RuNi₃Si₂ [Pmc2₁] by r²SCAN -> volume per atom 11.4 Å3/atom